First-principles data

Formula; Symmetry; Functional; Remark; Pugh's ductility index (B/G); Longitudinal elastic wave velocity (v_l) [km s⁻¹]; Transverse sound velocity [km s⁻¹]; Average sound velocity [km s⁻¹]; Debye temperature θ_D [K]; Minimum lattice thermal conductivity κ_min [W/(m K)]
BaGd2CoO5; Immm; r2SCAN+U; -; 2.11; 5.41; 2.92; 3.26; 400; 1.1
Sr4MgIn; P4/mmm; r2SCAN; metallic, and in good metals electrons carry most of the heat; 1.46; 3.31; 1.98; 2.19; 188; 0.33
ErZn3; Pnma; r2SCAN; metallic, and in good metals electrons carry most of the heat; 1.81; 4.15; 2.34; 2.60; 298; 0.73
tetragonal O₈SrTe₃; P4₂/m; r2SCAN; -; 3.25; 4.70; 2.19; 2.47; 310; 0.90
tetragonal barium yttrium oxide BaY₂O₂; I4/mmm; r2SCAN+rVV10; metallic, and in good metals electrons carry most of the heat; 1.92; 3.90; 2.16; 2.41; 234; 0.49
AgRhF6; P-1; r2SCAN; -; 2.15; 3.13; 1.68; 1.87; 235; 0.64
PbEr2S4; Pnma; r2SCAN; -; 1.95; 3.90; 2.15; 2.40; 247; 0.55
PdAu6Zn2; C2/m; r2SCAN; metallic, and in good metals electrons carry most of the heat; 5.75; 3.32; 1.25; 1.42; 166; 0.50
cubic intermetallic Sc₄PtIn₁₂; Im-3m; r2SCAN; metallic, and in good metals electrons carry most of the heat; 2.36; 3.88; 2.02; 2.26; 237; 0.55
rhombohedral intermetallic Ba₂NiRhIn₆; R-3m; r2SCAN; metallic, and in good metals electrons carry most of the heat; 1.98; 3.79; 2.08; 2.32; 231; 0.49
BaAg2O4; I41/a; r2SCAN; -; 3.15; 4.58; 2.16; 2.43; 293; 0.81
monoclinic SiSe (silicon monoselenide); C2; r2SCAN+rVV10; -; 2.39; 3.38; 1.75; 1.96; 196; 0.43